Task: estimate the DFT-PBEsol result for orthorhombic intermetallic MnFePtNi (#65).
Answer: volume of the conventional unit cell (16 atoms) 198.8 Å³ and volume per atom 12.43 Å³

Q: What does B3LYP give for triclinic ordered YAl$_{0.75}$Ga$_{0.25}$O$_{3}$ (#2)?
A: The unit cell volume (20 atoms) is 212.2 Å³ and the volume per atom is 10.61 Å³.

Task: estimate the DFT-HSE06 result for cubic NiUSrBaO$_{6}$ (#216).
Answer: unit cell volume 562.4 Å³, number of formula units Z 4 and volume per atom 14.06 Å³

Task: estimate the SOGGA result for cubic rubidium chromium telluride (Rb$_{3}$CrTe$_{4}$) (#217).
Answer: conventional cell volume 620.4 Å³ and number of atoms in the cell 16

Q: What does DFT-HSE06 give for monoclinic Hg$_{3}$CdSeS$_{2}$Te (#8)?
A: The unit cell volume is 463.9 Å³ and the number of formula units Z is 2.

Task: estimate the r2SCAN+D4 result for orthorhombic holmium telluride (Ho$_{2}$Te$_{5}$) (#63).
Answer: volume of the unit cell 819.0 Å³ and number of atoms in the cell 28

Task: estimate the r2SCAN+rVV10 result for rhombohedral intermetallic Ca$_{2}$PdAl (#160).
Answer: unit cell volume (hexagonal axes) 351.4 Å³ and number of atoms in the cell 12

Q: What does r2SCAN+U give for La3Fe2Cr2CmO12 (Pmm2)?
A: The unit-cell volume is 236.8 Å³ and the number of atoms in the cell is 20.